First-principles data

Task: estimate the DFT (PBE) result for Be4SiB4 (Cc).
Answer: shear modulus 180 GPa and Young's modulus 401 GPa

Task: estimate the r2SCAN+rVV10 result for TlAgS2 (Pna21).
Answer: shear modulus 11.6 GPa and Young's modulus 32.6 GPa

Task: estimate the r2SCAN meta-GGA result for BaIr2Ga2 (I4/mmm) (no spin).
Answer: shear modulus 46 GPa and Young's modulus 114 GPa

Q: What does r2SCAN+rVV10 give for AuAgBaTe2 (Pnma)?
A: The shear modulus is 17 GPa.

Task: estimate the r2SCAN meta-GGA result for SnPtLa (P-6m2).
Answer: shear modulus 27 GPa and Young's modulus 74 GPa

Task: estimate the r2SCAN meta-GGA result for TiNiGe (Pnma).
Answer: shear modulus 92 GPa and Young's modulus 234 GPa

Task: estimate the r2SCAN meta-GGA result for CoFe3B4 (Pmm2).
Answer: shear modulus 173 GPa and Young's modulus 424 GPa

Q: What does r2SCAN+rVV10 give for Sc3CNF2 (P21/m)?
A: The shear modulus is 50 GPa and the Young's modulus is 124 GPa.

Task: estimate the r2SCAN+rVV10 result for HgTlCsSe2 (Pmc21).
Answer: shear modulus 7 GPa and Young's modulus 19 GPa

Task: estimate the r2SCAN meta-GGA result for BiTlNa2 (Fm-3m).
Answer: shear modulus 19.6 GPa and Young's modulus 47 GPa

Task: estimate the r2SCAN meta-GGA result for NdRuSi (P4/nmm).
Answer: shear modulus 50 GPa and Young's modulus 125 GPa

Task: estimate the r2SCAN+U result for MgZr5V4F30 (R-3).
Answer: shear modulus 19.3 GPa and Young's modulus 30.9 GPa

Task: estimate the r2SCAN meta-GGA result for V2BP (P63/mmc).
Answer: shear modulus 140 GPa and Young's modulus 344 GPa

Q: What does DFT (PBE) give for TaTb2B6 (P6/mmm)?
A: The shear modulus is 187.6 GPa and the Young's modulus is 431 GPa.

Q: What does r2SCAN+rVV10 give for SrICl (P-62m)?
A: The shear modulus is 17 GPa and the Young's modulus is 45 GPa.

When SiO2 (P41212) is measured, the shear modulus is 39.1 GPa (low cristobalite) and the Young's modulus is 65 GPa (low cristobalite, 296 K).
Task: estimate the r2SCAN meta-GGA result for alpha-cristobalite SiO2 (P41212).
Answer: shear modulus 42.6 GPa and Young's modulus 65 GPa